{"formula": "zirconium titanium silicide (ZrTi2Si)", "sg": "Cmcm", "xc": "DFT-r2SCAN", "field gradient Vzz (Zr) [×10²¹ V/m²]": -6.55, "field gradient's asymmetry (Zr)": 0.80, "quadrupole coupling size (Zr) [MHz]": 27.9, "highest NQR line (Zr) [MHz]": 7.61, "field gradient Vzz (Ti) [×10²¹ V/m²]": 1.72, "field gradient's asymmetry (Ti)": 0.36}
{"formula": "C17H22N2O2", "sg": "P1", "xc": "r²SCAN+rVV10", "mean Bader basin volume (C) [Å³]": 9.9, "mean Bader basin volume (H) [Å³]": 5.7, "mean Bader basin volume (O) [Å³]": 16.0, "mean Bader basin volume (N) [Å³]": 13.2}
{"formula": "ZnMn3O10", "sg": "P1", "xc": "r²SCAN+U+rVV10 shifted to the HSE06 gap", "refractive index at 589 nm (perpendicular to the ab plane)": 1.90}
{"formula": "Ba4Sb2O(001) on a Ge2ON2(110) substrate", "xc": "r²SCAN+rVV10 with HSE06 band edges", "valence offset (film less substrate) [eV]": 3.52, "conduction offset (film less substrate) [eV]": 0.0166}
{"formula": "amorphous Ge44Ag21Te35", "xc": "r²SCAN+rVV10", "remark": "a learned potential made the glass; its conductivities tend to be high", "Cahill-Pohl minimum thermal conductivity at 300 K [W/(m K)]": 0.38, "Cahill-Pohl minimum thermal conductivity at high temperature [W/(m K)]": 0.39, "longitudinal speed of sound [km/s]": 3.02, "transverse speed of sound [km/s]": 1.59}
{"formula": "tetragonal Ta5Si3", "xc": "DFT-r2SCAN", "bulk modulus [GPa]": 225}
{"formula": "LaRu2B2", "sg": "Fddd", "case": "(010) surface, 9.1 Å film", "xc": "vdW-DF2", "density of states within about 0.2 eV of the Fermi level [states/eV per atom]": 0.613}
{"formula": "barium magnesium rhenium oxide (Ba3MgRe2O9)", "sg": "P-3m1", "xc": "DFT-r2SCAN", "hole mass (in the ab plane) [m_e]": 1.5, "hole mass (along c) [m_e]": 12}
{"formula": "AgTeF6", "sg": "Fm-3m", "case": "+2.4% biaxial strain in the (111) plane", "xc": "PET-MAD-S 1.6 (machine-learned potential)", "volume [Å³ per atom]": 20.2}
{"formula": "strontium calcium molybdenum oxide (Sr2CaMoO6)", "sg": "Fm-3m", "xc": "DFT-r2SCAN", "nearest neighbours (Mo–O) [Å]": 1.91, "nearest neighbours (Ca–O) [Å]": 2.22, "nearest neighbours (Sr–O) [Å]": 2.92}
{"formula": "Sc-Mg-Fe compound Sc2Mg2Fe", "sg": "I4/mmm", "xc": "DFT-r2SCAN", "states at the Fermi level [per eV per atom]": 0.62}
{"formula": "Y-Ni-Zn compound Y2NiZn", "sg": "P4/mmm", "xc": "DFT-PBEsol", "volume [Å³ per atom]": 20.1}
{"formula": "sodium palladium oxide (Na2PdO2)", "sg": "Immm", "case": "fluorine substituting for oxygen", "xc": "r²SCAN with HSE06 band edges", "transition level above valence band (+1/0) [eV]": 1.44, "transition level below conduction band (+1/0) [eV]": 1.67, "transition level above valence band (0/-1) [eV]": 2.13, "transition level below conduction band (0/-1) [eV]": 0.98}
{"formula": "Ag-Zn-Ga compound AgZn5Ga2", "sg": "I4/mmm", "xc": "DFT-r2SCAN", "interband ε2 (3 eV)": 8.3, "interband ε2 (5 eV)": 1.8}
{"formula": "indium gallium arsenide (InGa2As3)", "sg": "Cc", "case": "vacancy on the indium sublattice", "xc": "r²SCAN+rVV10 with HSE06 band edges", "emission width at 300 K (hole capture at charge 0) [eV]": 0.29}
{"formula": "BaP10", "sg": "Cmc21", "case": "Sb substituting for P (site 6 of 8), 1 in 60", "xc": "optB88-vdW", "theoretical widest gap near the Fermi level [eV]": 1.252, "theoretical gap between filled and empty levels [eV]": 1.252}
{"formula": "calcium plutonium telluride (Ca2PuTe3)", "sg": "Immm", "xc": "r²SCAN+rVV10", "sizes of spin moments (with spin-orbit coupling, Pu) [μB]": 5.19}
{"formula": "indium bismuth telluride (In2BiTe)", "sg": "R-3m", "xc": "PBEsol + SOC", "plasma energy [eV]": 5.6, "root mean square Fermi speed [×10⁶ m/s]": 0.86, "coupling weighted logarithmic mean phonon energy [meV]": 6.5, "coupling weighted root mean square phonon energy [meV]": 8.6, "lambda times mean square phonon energy [meV²]": 60, "phonon energy below which half of lambda lies [meV]": 8.0}
{"formula": "potassium mercury tin telluride (K2HgSnTe4)", "sg": "I-42m", "case": "(100) surface", "xc": "DFT-r2SCAN", "surface ionization energy [eV]": 5.50}
{"formula": "lanthanum tantalum nitride (La3Ta2N6)", "sg": "I4/mmm", "case": "(101) surface, slab thickness = 4.0 Å", "xc": "HISS", "theoretical band gap [eV]": 0.00}
{"formula": "ruthenium gold antimonide (RuAuSb6)", "sg": "C2/m", "xc": "r²SCAN+rVV10", "electrons per atom (filled shells, Sb 5p)": 3.2, "band centre from the Fermi level (filled shells, Sb 5p) [eV]": -3.63}
{"formula": "iron cobalt zinc carbide (FeCo2ZnC)", "sg": "C2/m", "xc": "DFT-r2SCAN", "volume [Å³ per atom]": 10.8}
{"formula": "As0.467Sb1.533Te3", "sg": "R-3m", "case": "random alloy", "xc": "DFT-HSE06", "theoretical band gap [eV]": 0.48}
{"formula": "ordered GeSe1.5S0.5", "sg": "Cm", "xc": "r²SCAN+rVV10", "distance to the next valence band [eV]": 0.19}
{"formula": "SrCrAmNbO6", "sg": "F-43m", "xc": "r²SCAN+U", "sizes of spin moments (with spin-orbit coupling, Cr) [μB]": 2.29, "sizes of spin moments (with spin-orbit coupling, Am) [μB]": 6.14, "net spin moment (with spin-orbit coupling) [μB per formula unit]": 3.86}
{"formula": "AlP(100) on a cubic ZnS(100) substrate, fit 2", "xc": "r²SCAN+rVV10", "remark": "this method missed its lab check", "conduction offset (film less substrate) [eV]": -0.70}
{"formula": "ordered ZnS0.4Se0.6", "sg": "Imm2", "case": "under uniaxial strain of -1.2% in the [010] direction", "xc": "DFT-PBEsol", "static permittivity": 9.8}
{"formula": "La2AuS4", "sg": "P21/c", "xc": "r²SCAN shifted to the HSE06 gap", "theoretical onset above band gap [eV]": 0.25, "onset of direct absorption at 10 per μm [eV]": 3.09, "direct absorption at 589 nm [per μm]": 0.00, "efficiency of an ideal solar cell 0.5 μm thick by direct absorption [%]": 7.3}
{"formula": "kesterite-type Cu2ZnGeS4", "xc": "DFT-r2SCAN", "bulk modulus [GPa]": 83}
{"formula": "yttrium rhodium silicide (Y3RhSi2)", "sg": "Pnma", "case": "(101) surface, Y termination above Y and YSi2", "xc": "DFT-r2SCAN", "surface energy [J/m²]": 1.06}
{"formula": "KLaPdO3", "sg": "C2/m", "xc": "DFT-r2SCAN", "quadrupole coupling size (La) [MHz]": 27.3, "highest NQR line (La) [MHz]": 5.26}
{"formula": "Mg4Mo3O12", "sg": "Pnma", "xc": "r²SCAN+U", "mean Bader basin volume (Mg) [Å³]": 4.7, "mean Bader basin volume (Mo) [Å³]": 10.9, "mean Bader basin volume (O) [Å³]": 15.1}